{"compound": "monoclinic Nb8Cu2O21", "space_group": "C2/m", "method": "r2SCAN meta-GGA", "vibrational entropy at 50 K [J/(mol K)]": 34, "vibrational entropy at 100 K [J/(mol K)]": 133, "vibrational entropy at 200 K [J/(mol K)]": 363, "vibrational entropy at 298 K [J/(mol K)]": 570, "vibrational entropy at 600 K [J/(mol K)]": 1026, "vibrational entropy at 1000 K [J/(mol K)]": 1401}
{"compound": "trigonal Ru2CoBa3O9", "space_group": "P-3m1", "method": "r2SCAN+U", "vibrational entropy at 50 K [J/(mol K)]": 21, "vibrational entropy at 100 K [J/(mol K)]": 87, "vibrational entropy at 200 K [J/(mol K)]": 225, "vibrational entropy at 298 K [J/(mol K)]": 338, "vibrational entropy at 600 K [J/(mol K)]": 572, "vibrational entropy at 1000 K [J/(mol K)]": 756}
{"compound": "monoclinic ZrCoCa2O6", "space_group": "P21/c", "method": "r2SCAN+U", "vibrational entropy at 50 K [J/(mol K)]": 7, "vibrational entropy at 100 K [J/(mol K)]": 36, "vibrational entropy at 200 K [J/(mol K)]": 115, "vibrational entropy at 298 K [J/(mol K)]": 185, "vibrational entropy at 600 K [J/(mol K)]": 337, "vibrational entropy at 1000 K [J/(mol K)]": 459}
{"compound": "hexagonal MoCrSe4", "space_group": "P-6m2", "method": "r2SCAN+rVV10", "vibrational entropy at 50 K [J/(mol K)]": 15.6, "vibrational entropy at 100 K [J/(mol K)]": 54.6, "vibrational entropy at 200 K [J/(mol K)]": 128.4, "vibrational entropy at 298 K [J/(mol K)]": 181.2, "vibrational entropy at 600 K [J/(mol K)]": 280.8, "vibrational entropy at 1000 K [J/(mol K)]": 356.4}